Calculated properties

r2SCAN meta-GGA gives intermetallic Ca<sub>2</sub>NiRh<sub>3</sub> (space group R-3m, No. 166) an energy above the hull (EAH) of 0.0 meV per atom, an E<sub>coh</sub> per atom of 4.59 eV atom⁻¹, a D(E<sub>F</sub>) of 0.78 per eV per atom, a band value of the electronic specific heat coefficient of 11.04 mJ/(mol K²) and a density of 7.33 g cm⁻³. r2SCAN meta-GGA predicts that intermetallic Mg<sub>3</sub>Rh<sub>2</sub>Ga<sub>9</sub> (space group Immm, No. 71) has an energy above the hull (EAH) of 43 meV per atom, an E<sub>coh</sub> per atom of 3.29 eV atom⁻¹, a D(E<sub>F</sub>) of 0.27 per eV per atom, a band value of the electronic specific heat coefficient of 8.8 mJ/(mol K²) and a density of 6.47 g cm⁻³. r2SCAN meta-GGA gives intermetallic SrCaAu<sub>2</sub>Al<sub>2</sub> (space group P-3m1, No. 164) an energy above the hull (EAH) of 62 meV per atom, an E<sub>coh</sub> per atom of 3.64 eV atom⁻¹, a D(E<sub>F</sub>) of 0.54 per eV per atom, a band value of the electronic specific heat coefficient of 7.68 mJ/(mol K²), a density of 6.70 g cm⁻³ and a DFT+SOC formation energy of -0.678 eV atom⁻¹. r2SCAN meta-GGA gives MgAu<sub>6</sub>Sb (magnesium gold antimonide) (space group P4/mmm, No. 123) an energy above the hull (EAH) of 82 meV per atom, an E<sub>coh</sub> per atom of 3.24 eV atom⁻¹, a D(E<sub>F</sub>) of 0.34 per eV per atom, a band value of the electronic specific heat coefficient of 6.40 mJ/(mol K²), a density of 14.92 g cm⁻³ and a DFT+SOC formation energy of -0.135 eV atom⁻¹. r2SCAN+rVV10 gives TlCuZrTeS<sub>2</sub> (space group Cmcm, No. 63) an energy above the hull (EAH) of 48 meV per atom, an E<sub>coh</sub> per atom of 4.49 eV atom⁻¹, a D(E<sub>F</sub>) of 0.07 per eV per atom, a band value of the electronic specific heat coefficient of 1.02 mJ/(mol K²), a density of 6.14 g cm⁻³ and a DFT+SOC formation energy of -0.941 eV atom⁻¹. r2SCAN meta-GGA predicts that intermetallic Ni<sub>4</sub>Cu<sub>5</sub> (space group I4/mmm, No. 139) has an energy above the hull (EAH) of 44 meV per atom, an E<sub>coh</sub> per atom of 4.19 eV atom⁻¹, a D(E<sub>F</sub>) of 0.59 per eV per atom, a band value of the electronic specific heat coefficient of 12.51 mJ/(mol K²) and a density of 9.28 g cm⁻³. r2SCAN+rVV10 gives Y<sub>4</sub>SnTe<sub>4</sub> (yttrium tin telluride) (space group C2/m, No. 12) an energy above the hull (EAH) of 8 meV per atom, an E<sub>coh</sub> per atom of 4.95 eV atom⁻¹, a D(E<sub>F</sub>) of 0.06 per eV per atom, a band value of the electronic specific heat coefficient of 1.26 mJ/(mol K²), a density of 5.59 g cm⁻³ and a DFT+SOC formation energy of -1.515 eV atom⁻¹. r2SCAN meta-GGA gives Cu6GeTaS8 (space group P63mc) an energy above the hull (EAH) of 21 meV per atom, an E<sub>coh</sub> per atom of 4.23 eV atom⁻¹, a D(E<sub>F</sub>) of 0.42 per eV per atom, a band value of the electronic specific heat coefficient of 16.0 mJ/(mol K²), a density of 4.88 g cm⁻³ and a DFT+SOC formation energy of -0.553 eV atom⁻¹. r2SCAN+rVV10 predicts that Cs<sub>3</sub>Pb<sub>2</sub>CuCl<sub>9</sub> (cesium lead copper chloride) (space group P-3m1, No. 164) has an energy above the hull (EAH) of 24 meV per atom, an E<sub>coh</sub> per atom of 3.33 eV atom⁻¹, a D(E<sub>F</sub>) of 0.13 per eV per atom, a band value of the electronic specific heat coefficient of 4.8 mJ/(mol K²), a density of 4.35 g cm⁻³ and a DFT+SOC formation energy of -1.658 eV atom⁻¹. r2SCAN meta-GGA gives intermetallic Ta<sub>2</sub>VPd<sub>8</sub> (space group C2/m, No. 12) an energy above the hull (EAH) of 83 meV per atom, an E<sub>coh</sub> per atom of 5.21 eV atom⁻¹, a D(E<sub>F</sub>) of 0.62 per eV per atom, a band value of the electronic specific heat coefficient of 15.9 mJ/(mol K²), a density of 12.45 g cm⁻³ and a DFT+SOC formation energy of -0.352 eV atom⁻¹. r2SCAN meta-GGA predicts that EuIrAl4Si2 (space group P4/mmm) has an energy above the hull (EAH) of 0.0 meV per atom, an E<sub>coh</sub> per atom of 4.79 eV atom⁻¹, a D(E<sub>F</sub>) of 0.28 per eV per atom, a band value of the electronic specific heat coefficient of 5.28 mJ/(mol K²), a density of 5.84 g cm⁻³ and a DFT+SOC formation energy of -0.658 eV atom⁻¹. r2SCAN meta-GGA gives SrAg<sub>3</sub>As<sub>2</sub> (strontium silver arsenide) (space group C2/m, No. 12) an energy above the hull (EAH) of 29 meV per atom, an E<sub>coh</sub> per atom of 3.14 eV atom⁻¹, a D(E<sub>F</sub>) of 0.22 per eV per atom, a band value of the electronic specific heat coefficient of 3.18 mJ/(mol K²) and a density of 7.22 g cm⁻³. r2SCAN meta-GGA predicts that SrFe<sub>4</sub>Si<sub>6</sub> (strontium iron silicide) (space group I-42m, No. 121) has an energy above the hull (EAH) of 224 meV per atom, an E<sub>coh</sub> per atom of 4.51 eV atom⁻¹, a D(E<sub>F</sub>) of 0.07 per eV per atom, a band value of the electronic specific heat coefficient of 1.9 mJ/(mol K²) and a density of 5.00 g cm⁻³. r2SCAN+rVV10 gives Y<sub>8</sub>SnSb<sub>5</sub> (yttrium tin antimonide) (space group I-4, No. 82) an energy above the hull (EAH) of 40 meV per atom, an E<sub>coh</sub> per atom of 4.89 eV atom⁻¹, a D(E<sub>F</sub>) of 0.57 per eV per atom, a band value of the electronic specific heat coefficient of 18.6 mJ/(mol K²), a density of 6.13 g cm⁻³ and a DFT+SOC formation energy of -1.160 eV atom⁻¹. r2SCAN meta-GGA gives Er<sub>3</sub>Pd<sub>8</sub>Sb<sub>4</sub> (erbium palladium antimonide) (space group Fm-3m, No. 225) (remark: 4f levels left out) an energy above the hull (EAH) of 35 meV per atom, a D(E<sub>F</sub>) of 0.56 per eV per atom, a band value of the electronic specific heat coefficient of 19.8 mJ/(mol K²), a density of 10.81 g cm⁻³ and a DFT+SOC formation energy of -0.876 eV atom⁻¹. r2SCAN meta-GGA gives intermetallic LaAgZn<sub>3</sub> (space group Cmcm, No. 63) an energy above the hull (EAH) of 24 meV per atom, an E<sub>coh</sub> per atom of 2.56 eV atom⁻¹, a D(E<sub>F</sub>) of 0.76 per eV per atom, a band value of the electronic specific heat coefficient of 8.95 mJ/(mol K²) and a density of 7.30 g cm⁻³. r2SCAN meta-GGA predicts that Mg2ScTi3S8 (space group R-3m) has an energy above the hull (EAH) of 56 meV per atom, an E<sub>coh</sub> per atom of 4.92 eV atom⁻¹, a D(E<sub>F</sub>) of 0.18 per eV per atom, a band value of the electronic specific heat coefficient of 5.9 mJ/(mol K²) and a density of 2.88 g cm⁻³. r2SCAN meta-GGA predicts that Sc3PdAl3Si2 (space group P-62m) has an energy above the hull (EAH) of 0.0 meV per atom, an E<sub>coh</sub> per atom of 4.86 eV atom⁻¹, a D(E<sub>F</sub>) of 0.40 per eV per atom, a band value of the electronic specific heat coefficient of 8.37 mJ/(mol K²) and a density of 4.09 g cm⁻³. r2SCAN meta-GGA predicts that intermetallic YSc<sub>2</sub>Zn<sub>3</sub> (space group P4/mmm, No. 123) has an energy above the hull (EAH) of 10 meV per atom, an E<sub>coh</sub> per atom of 3.16 eV atom⁻¹, a D(E<sub>F</sub>) of 0.84 per eV per atom, a band value of the electronic specific heat coefficient of 11.88 mJ/(mol K²) and a density of 5.24 g cm⁻³. r2SCAN meta-GGA gives Y<sub>3</sub>Mg<sub>3</sub>IrPtCu (space group P-6, No. 174) an energy above the hull (EAH) of 0.0 meV per atom, an E<sub>coh</sub> per atom of 4.45 eV atom⁻¹, a D(E<sub>F</sub>) of 0.76 per eV per atom, a band value of the electronic specific heat coefficient of 16.20 mJ/(mol K²), a density of 6.98 g cm⁻³ and a DFT+SOC formation energy of -0.637 eV atom⁻¹. r2SCAN+rVV10 predicts that Ba<sub>2</sub>YS<sub>3</sub> (barium yttrium sulfide) (space group C2/m, No. 12) has an energy above the hull (EAH) of 37 meV per atom, an E<sub>coh</sub> per atom of 5.37 eV atom⁻¹, a D(E<sub>F</sub>) of 0.30 per eV per atom, a band value of the electronic specific heat coefficient of 4.20 mJ/(mol K²) and a density of 4.59 g cm⁻³. r2SCAN meta-GGA gives Sr<sub>2</sub>TiPd<sub>4</sub>Sb<sub>3</sub> (strontium titanium palladium antimonide) (space group P-4m2, No. 115) an energy above the hull (EAH) of 72 meV per atom, an E<sub>coh</sub> per atom of 4.03 eV atom⁻¹, a D(E<sub>F</sub>) of 0.50 per eV per atom, a band value of the electronic specific heat coefficient of 11.9 mJ/(mol K²), a density of 7.48 g cm⁻³ and a DFT+SOC formation energy of -0.792 eV atom⁻¹. r2SCAN meta-GGA predicts that intermetallic Hf<sub>2</sub>Ir<sub>3</sub>Zn<sub>2</sub> (space group C2/m, No. 12) has an energy above the hull (EAH) of 87 meV per atom, an E<sub>coh</sub> per atom of 6.02 eV atom⁻¹, a D(E<sub>F</sub>) of 0.40 per eV per atom, a band value of the electronic specific heat coefficient of 6.58 mJ/(mol K²), a density of 15.48 g cm⁻³ and a DFT+SOC formation energy of -0.717 eV atom⁻¹. r2SCAN meta-GGA predicts that intermetallic FrAgTl (space group P2<sub>1</sub>/m, No. 11) has an energy above the hull (EAH) of 66 meV per atom, a D(E<sub>F</sub>) of 0.40 per eV per atom, a band value of the electronic specific heat coefficient of 2.79 mJ/(mol K²), a density of 7.38 g cm⁻³ and a DFT+SOC formation energy of -0.062 eV atom⁻¹. r2SCAN meta-GGA predicts that Sr<sub>3</sub>Ni<sub>2</sub>Ge<sub>4</sub> (strontium nickel germanide) (space group C2/m, No. 12) has an energy above the hull (EAH) of 30 meV per atom, an E<sub>coh</sub> per atom of 3.94 eV atom⁻¹, a D(E<sub>F</sub>) of 0.38 per eV per atom, a band value of the electronic specific heat coefficient of 8.19 mJ/(mol K²) and a density of 5.34 g cm⁻³. r2SCAN meta-GGA gives YIr2In5 (space group Immm) an energy above the hull (EAH) of 97 meV per atom, an E<sub>coh</sub> per atom of 4.17 eV atom⁻¹, a D(E<sub>F</sub>) of 0.36 per eV per atom, a band value of the electronic specific heat coefficient of 6.72 mJ/(mol K²), a density of 10.01 g cm⁻³ and a DFT+SOC formation energy of -0.368 eV atom⁻¹. r2SCAN meta-GGA gives Hf<sub>2</sub>ZnGe (hafnium zinc germanide) (space group P2<sub>1</sub>/m, No. 11) an energy above the hull (EAH) of 30 meV per atom, an E<sub>coh</sub> per atom of 5.07 eV atom⁻¹, a D(E<sub>F</sub>) of 0.48 per eV per atom, a band value of the electronic specific heat coefficient of 4.52 mJ/(mol K²), a density of 11.34 g cm⁻³ and a DFT+SOC formation energy of -0.551 eV atom⁻¹. r2SCAN meta-GGA gives intermetallic Pt<sub>3</sub>In (space group P6<sub>3</sub>/mmc, No. 194) an energy above the hull (EAH) of 51 meV per atom, an E<sub>coh</sub> per atom of 5.24 eV atom⁻¹, a D(E<sub>F</sub>) of 0.83 per eV per atom, a band value of the electronic specific heat coefficient of 7.80 mJ/(mol K²), a density of 17.88 g cm⁻³ and a DFT+SOC formation energy of -0.349 eV atom⁻¹. In the lab, Pt3In (Cu3Au type, Pm-3m) shows a Sommerfeld coefficient of 8.28 mJ/(mol K²). In the lab, Pt3In (yixunite, Pm-3m) shows a density of 18.33 g/cm³. r2SCAN meta-GGA gives Ta<sub>6</sub>Si<sub>5</sub> (tantalum silicide) (space group Ibam, No. 72) an energy above the hull (EAH) of 91 meV per atom, an E<sub>coh</sub> per atom of 6.98 eV atom⁻¹, a D(E<sub>F</sub>) of 0.44 per eV per atom, a band value of the electronic specific heat coefficient of 11.6 mJ/(mol K²), a density of 11.97 g cm⁻³ and a DFT+SOC formation energy of -0.525 eV atom⁻¹. r2SCAN meta-GGA predicts that intermetallic SrNiSn<sub>2</sub> (space group Pnma, No. 62) has an energy above the hull (EAH) of 33 meV per atom, an E<sub>coh</sub> per atom of 3.73 eV atom⁻¹, a D(E<sub>F</sub>) of 0.41 per eV per atom, a band value of the electronic specific heat coefficient of 3.84 mJ/(mol K²), a density of 6.40 g cm⁻³ and a DFT+SOC formation energy of -0.486 eV atom⁻¹. r2SCAN meta-GGA predicts that Pt2SnGe2 (space group C2/m) has an energy above the hull (EAH) of 59 meV per atom, an E<sub>coh</sub> per atom of 4.86 eV atom⁻¹, a D(E<sub>F</sub>) of 0.36 per eV per atom, a band value of the electronic specific heat coefficient of 4.25 mJ/(mol K²), a density of 11.45 g cm⁻³ and a DFT+SOC formation energy of -0.367 eV atom⁻¹. r2SCAN meta-GGA gives PtIn5 (space group I4/mcm) an energy above the hull (EAH) of 39 meV per atom, an E<sub>coh</sub> per atom of 3.22 eV atom⁻¹, a D(E<sub>F</sub>) of 0.18 per eV per atom, a band value of the electronic specific heat coefficient of 2.58 mJ/(mol K²), a density of 9.20 g cm⁻³ and a DFT+SOC formation energy of -0.262 eV atom⁻¹.